First-principles data

| formula | symmetry | functional | result |
|---|---|---|---|
| Pd2SnGe | Pmc2_1 | r²SCAN | resistivity times mean free path along worst axis 23.3 ×10⁻¹⁶ Ω m² |
| YPt3P | I4mm | r²SCAN | resistivity times mean free path along worst axis 20.6 ×10⁻¹⁶ Ω m² |
| Sr2Rh4InSn3 | P-4m2 | r²SCAN | resistivity times mean free path along worst axis 30.3 ×10⁻¹⁶ Ω m² |
| BaMg4Ge3 | P4/mmm | r²SCAN | resistivity times mean free path along worst axis 192 ×10⁻¹⁶ Ω m² |
| La2Pt4AuGa3 | P-4m2 | r²SCAN | resistivity times mean free path along worst axis 25.4 ×10⁻¹⁶ Ω m² |
| BaCuAl | P4/nmm | r²SCAN+rVV10 | resistivity times mean free path along worst axis 52.7 ×10⁻¹⁶ Ω m²; spin polarisation of current -15 % |
| Cu2NiTe3 | P2_1/m | r²SCAN+rVV10 | resistivity times mean free path along worst axis 38.9 ×10⁻¹⁶ Ω m² |
| Ba5Pd2Sb | I4/mcm | r²SCAN | resistivity times mean free path along worst axis 70.9 ×10⁻¹⁶ Ω m²; spin polarisation of current 2 % |
| La2PSe | R-3m | r²SCAN+rVV10 | resistivity times mean free path along worst axis 22.3 ×10⁻¹⁶ Ω m² |
| SrPd2As | Pnma | r²SCAN | resistivity times mean free path along worst axis 65.1 ×10⁻¹⁶ Ω m² |
| ZrPd12In3 | P4/mmm | r²SCAN | resistivity times mean free path along worst axis 33.9 ×10⁻¹⁶ Ω m² |
| AgAl4 | I4/m | r²SCAN | resistivity times mean free path along worst axis 8.31 ×10⁻¹⁶ Ω m² |
| BaPdGa2Ge | I4mm | r²SCAN | resistivity times mean free path along worst axis 22.0 ×10⁻¹⁶ Ω m² |
| Hf4N3 | R3m | r²SCAN | resistivity times mean free path along worst axis 30.7 ×10⁻¹⁶ Ω m²; spin polarisation of current -28 % |
| LaSc2Al3 | P4/mmm | r²SCAN | resistivity times mean free path along worst axis 43.8 ×10⁻¹⁶ Ω m² |
| Sc2Cu4Zn5 | Fmmm | r²SCAN | resistivity times mean free path along worst axis 25.8 ×10⁻¹⁶ Ω m² |
| Sc3Cu4Ge2Si2 | Immm | r²SCAN | resistivity times mean free path along worst axis 46.9 ×10⁻¹⁶ Ω m² |
| HfZr2Mn9 | P3m1 | r²SCAN | resistivity times mean free path along worst axis 59.6 ×10⁻¹⁶ Ω m² |
| Zr4Fe2Al5 | P2/m | r²SCAN | resistivity times mean free path along worst axis 27.8 ×10⁻¹⁶ Ω m²; spin polarisation of current 12 % |
| Pt3Ag2 | R-3m | r²SCAN | resistivity times mean free path along worst axis 14.9 ×10⁻¹⁶ Ω m² |
| VPt6In | P4/mmm | r²SCAN | resistivity times mean free path along worst axis 27.1 ×10⁻¹⁶ Ω m² |
| BaNiGa4 | Pmma | r²SCAN | resistivity times mean free path along worst axis 21.8 ×10⁻¹⁶ Ω m² |
| Eu3OsO7 | Cmcm | r²SCAN | resistivity times mean free path along worst axis 306 ×10⁻¹⁶ Ω m²; spin polarisation of current 92 % |
| Sr2Cu2Sn | Immm | r²SCAN | resistivity times mean free path along worst axis 41.5 ×10⁻¹⁶ Ω m² |
| Sc6InSn | P4/mmm | r²SCAN | resistivity times mean free path along worst axis 24.7 ×10⁻¹⁶ Ω m²; spin polarisation of current 28 % |
| La6Au2NS | P2_1/c | r²SCAN+rVV10 | resistivity times mean free path along worst axis 42.0 ×10⁻¹⁶ Ω m²; spin polarisation of current 4 % |
| Sr2Pd4ZnGa3 | P-4m2 | r²SCAN | resistivity times mean free path along worst axis 25.1 ×10⁻¹⁶ Ω m² |
| BaCuAgSn2 | I-4m2 | r²SCAN | resistivity times mean free path along worst axis 17.4 ×10⁻¹⁶ Ω m² |
| Au2AgIn | Pmmn | r²SCAN | resistivity times mean free path along worst axis 10.7 ×10⁻¹⁶ Ω m² |
| Ca2Au2ZnIn3 | Cm | r²SCAN | resistivity times mean free path along worst axis 21.2 ×10⁻¹⁶ Ω m² |
| Y2AgAu3Zn4 | P-4m2 | r²SCAN | resistivity times mean free path along worst axis 19.3 ×10⁻¹⁶ Ω m² |
| Ca2ZnBi2 | Ibam | r²SCAN+rVV10 | resistivity times mean free path along worst axis 233 ×10⁻¹⁶ Ω m² |